Calculated properties

Calculations on Co2Ti3VP6O24 in R3, rhombohedral with r2SCAN+U (remark: the magnetic order is undecided) yield a maximum atomic magnetic moment μ_max of 2.68 μB, a magnetization of 0.08 T and an energy by which FM order is favored over the best competing order of 0.0 meV per magnetic atom.